K3Lu(PO4)2 [P21/m] | r2SCAN | hole effective mass along a 8.5 m₀ | m<sub>h</sub>* (∥ b) 15 m₀
a-HfO<sub>2</sub> with a crystalline TaV overlayer, with 4.5 O/nm² at the interface | r2SCAN (remark: a learned potential made the glass; this method failed its lab check) | EWF 3.877 eV
Mg3ZrAg4 [P4/mmm] | r2SCAN | total magnetic moment per atom 0.10 μB/atom
Co(0001) on Ta2O5(100) (B-type pentoxide structure) | r2SCAN+rVV10 | interface spacing 1.64 Å
ordered CaHf<sub>0.5</sub>Ti<sub>0.5</sub>O<sub>3</sub> [P2<sub>1</sub>/c], at 600 K | r2SCAN | lattice thermal conductivity along the a axis 2.5 W m-1 K-1 | b-direction phonon thermal conductivity k<sub>ph</sub> 2.4 W m-1 K-1 | c-axis phonon thermal conductivity k<sub>ph</sub> 2.4 W m-1 K-1
InB5P3Sb3 [P3m1] | WC (remark: doubtful: it includes the strain energy of another functional's geometry) | enthalpy of formation 0.09 eV per atom
La2RhPdGe4 [Amm2] | r2SCAN | reflectance (λ = 450 nm) 43 % | reflectance (λ = 550 nm) 46 % | reflectance (λ = 633 nm) 46 % | reflectance (λ = 650 nm) 48 %
PaLi<sub>3</sub>I<sub>2</sub>Cl<sub>6</sub> [C2/m] | r2SCAN+rVV10 shifted to the HSE06 gap | calculated absorption onset relative to the band gap 0.03 eV | threshold energy for direct absorption of 10 per micrometer 2.54 eV | direct contribution to the absorption coefficient at 589 nm 0.00 per μm | photovoltaic efficiency limit of a 0.5 μm film from direct optical transitions 17.6 %